Calculated properties

Cu2SnTaTe5 [No. 1] was studied in r2SCAN+rVV10, where its unit-cell volume (36 atoms) equals 1000 Å³ and its volume per atom equals 27.79 Å³.
Li3ScAs2Mo2O14 [P-1] was studied in MACE-MPA-0 (machine-learned potential), where its conventional cell volume (Z = 1) equals 275.6 Å³.
ordered In0.25Al0.75P0.5Sb0.5 [No. 5] was studied in PET-OMAD-S (machine-learned potential), where its volume of the unit cell equals 407.4 Å³ and its number of atoms in the cell equals 16.
Within r2SCAN meta-GGA, Th4CN3 [No. 221] is found to have a unit cell volume (Z = 1) of 142.6 Å³.
Within r2SCAN meta-GGA, HgSnF6 [No. 2] is found to have a volume of the conventional unit cell (Z = 2) of 214.1 Å³ and a volume per atom of 13.38 Å³.
Within r2SCAN+rVV10, silica (SiO2) [No. 5] is found to have a unit cell volume of 1461 Å³ and a number of atoms in the cell of 84.
Within PET-OMAD-S (machine-learned potential), Sc2V2PtCu [No. 123] is found to have a unit cell volume of 95.54 Å³, a number of atoms in the cell of 6 and a volume per atom of 15.92 Å³.
Within r2SCAN+rVV10, Al2CS [R-3m] is found to have a volume of the unit cell (hexagonal axes, Z = 6) of 368.4 Å³.
Within r2SCAN+D3(BJ), YAlCl6 [No. 5] is found to have a volume of the conventional unit cell (16 atoms) of 413.4 Å³.
Within optB88-vdW, ordered Sn0.25Si0.75O2 [No. 12] is found to have a cell volume V (24 atoms) of 217.1 Å³ and a volume per atom of 9.048 Å³.
RbNa2NbO4 [No. 121] was studied in DFT (PBEsol), where its unit cell volume (16 atoms) equals 266.9 Å³.
Within r2SCAN meta-GGA, Ag3Au [I4/mmm] is found to have a unit cell volume (8 atoms) of 138.6 Å³.
Within HSE06 hybrid DFT, zinc metagermanate (ZnGeO3) [No. 38] is found to have a unit-cell volume of 143.5 Å³ and a number of formula units Z of 2.
Within DFT (PBEsol), As3InO4Se2 [No. 38] is found to have a volume of the conventional unit cell (20 atoms) of 294.4 Å³.
Rb2AgAlH6 [No. 139] was studied in r2SCAN meta-GGA, where its unit-cell volume equals 284.0 Å³, its number of formula units Z equals 2 and its volume per atom equals 14.20 Å³.
WTiRh3Al7 [No. 149] was studied in PET-OMAD-S (machine-learned potential), where its unit cell volume (Z = 1) equals 175.5 Å³ and its volume per atom equals 14.63 Å³.